Within r2SCAN meta-GGA, matlockite (PbClF) is found to have a Fröhlich polaron constant α of conduction electrons of 2.98, a binding energy of the electron polaron of 95 meV, an electron polaron effective mass of 0.84 mₑ and an average longitudinal optical (LO) phonon energy of 31 meV. Sc<sub>2</sub>VO<sub>8</sub>As (space group I-4m2, tetragonal) was studied in r2SCAN meta-GGA, where its Fröhlich polaron constant α of conduction electrons equals 3.24, its binding energy of the electron polaron equals 246 meV, its electron polaron effective mass equals 3.8 mₑ, its α<sub>h</sub> equals 4.67, its E<sub>bind</sub> of the hole polaron equals 363 meV and its average longitudinal optical (LO) phonon energy equals 73 meV. AlAgP<sub>2</sub>S<sub>6</sub> (space group C2, monoclinic) was studied in r²SCAN+rVV10 and r²SCAN, where its Fröhlich polaron constant α of conduction electrons equals 0.819, its binding energy of the electron polaron equals 28 meV, its electron polaron effective mass equals 0.48 mₑ, its α<sub>h</sub> equals 1.20, its E<sub>bind</sub> of the hole polaron equals 41 meV and its hole-polaron mass m<sub>pol</sub> equals 1.0 mₑ. Within r2SCAN meta-GGA, CaB3O4(OH)3 (space group P21/c) is found to have a Fröhlich polaron constant α of conduction electrons of 2.43, a binding energy of the electron polaron of 200 meV, an electron polaron effective mass of 1.0 mₑ and an average longitudinal optical (LO) phonon energy of 79 meV. strontium gold oxide (SrAu<sub>2</sub>O<sub>4</sub>) (space group I4<sub>1</sub>/a, tetragonal) was studied in r2SCAN meta-GGA, where its Fröhlich polaron constant α of conduction electrons equals 1.97, its binding energy of the electron polaron equals 79 meV, its electron polaron effective mass equals 3.2 mₑ and its average longitudinal optical (LO) phonon energy equals 39 meV. AlBiTeO<sub>6</sub> (space group P-31c, trigonal) was studied in r2SCAN meta-GGA, where its Fröhlich polaron constant α of conduction electrons equals 2.08, its binding energy of the electron polaron equals 123 meV, its electron polaron effective mass equals 0.75 mₑ, its α<sub>h</sub> equals 2.39, its E<sub>bind</sub> of the hole polaron equals 142 meV and its hole-polaron mass m<sub>pol</sub> equals 1.1 mₑ. Within r²SCAN+rVV10 and r²SCAN, potassium yttrium telluride (KYTe<sub>2</sub>) (space group R-3m, rhombohedral) is found to have a Fröhlich polaron constant α of conduction electrons of 1.48, a binding energy of the electron polaron of 34 meV, an electron polaron effective mass of 0.67 mₑ, an α<sub>h</sub> of 1.40, an E<sub>bind</sub> of the hole polaron of 32 meV and a hole-polaron mass m<sub>pol</sub> of 0.64 mₑ. barium zirconium fluoride (Ba<sub>3</sub>ZrF<sub>10</sub>) (space group Cmcm, orthorhombic) was studied in r2SCAN meta-GGA, where its Fröhlich polaron constant α of conduction electrons equals 21.6 and its average longitudinal optical (LO) phonon energy equals 39 meV. CdC2O4 (space group P21/c) was studied in r2SCAN meta-GGA, where its Fröhlich polaron constant α of conduction electrons equals 8.45 and its average longitudinal optical (LO) phonon energy equals 38 meV. Within r2SCAN meta-GGA, calcium lanthanum sulfide (CaLa<sub>2</sub>S<sub>4</sub>) (space group I-42d, tetragonal) is found to have a Fröhlich polaron constant α of conduction electrons of 1.71, a binding energy of the electron polaron of 63 meV, an electron polaron effective mass of 0.98 mₑ, an α<sub>h</sub> of 1.96, an E<sub>bind</sub> of the hole polaron of 72 meV and a hole-polaron mass m<sub>pol</sub> of 1.3 mₑ. Within r²SCAN+rVV10 and r²SCAN, BiSbF<sub>8</sub> (space group P2<sub>1</sub>/m, monoclinic) is found to have a Fröhlich polaron constant α of conduction electrons of 5.31, a binding energy of the electron polaron of 225 meV, an α<sub>h</sub> of 12.9 and an average longitudinal optical (LO) phonon energy of 39 meV. Within r2SCAN meta-GGA, Zn<sub>2</sub>Sr<sub>2</sub>O<sub>2</sub>TeSe (space group P3m1, trigonal) is found to have a Fröhlich polaron constant α of conduction electrons of 1.05, a binding energy of the electron polaron of 36 meV, an electron polaron effective mass of 0.28 mₑ, an α<sub>h</sub> of 1.94 and an E<sub>bind</sub> of the hole polaron of 68 meV. Within r2SCAN meta-GGA, LiRb2AsO4 (space group Cmc21) is found to have a Fröhlich polaron constant α of conduction electrons of 3.64, a binding energy of the electron polaron of 134 meV, an electron polaron effective mass of 1.0 mₑ, an α<sub>h</sub> of 11.0 and an average longitudinal optical (LO) phonon energy of 35 meV. Within r2SCAN meta-GGA, Sc<sub>2</sub>Ba<sub>3</sub>TeO<sub>9</sub> (space group P6<sub>3</sub>mc, hexagonal) is found to have a Fröhlich polaron constant α of conduction electrons of 3.43, a binding energy of the electron polaron of 192 meV, an electron polaron effective mass of 2.0 mₑ and an average longitudinal optical (LO) phonon energy of 53 meV. La2WN4 (space group Fddd) was studied in r2SCAN meta-GGA, where its Fröhlich polaron constant α of conduction electrons equals 1.25, its binding energy of the electron polaron equals 65 meV, its electron polaron effective mass equals 0.58 mₑ, its α<sub>h</sub> equals 2.19, its E<sub>bind</sub> of the hole polaron equals 114 meV and its hole-polaron mass m<sub>pol</sub> equals 2.1 mₑ. Within r²SCAN+rVV10 and r²SCAN, SrH<sub>4</sub>P<sub>2</sub>O<sub>4</sub> (space group C2/c, monoclinic) is found to have a Fröhlich polaron constant α of conduction electrons of 4.14, a binding energy of the electron polaron of 219 meV, an electron polaron effective mass of 5.5 mₑ, an α<sub>h</sub> of 5.42, an E<sub>bind</sub> of the hole polaron of 293 meV and an average longitudinal optical (LO) phonon energy of 50 meV.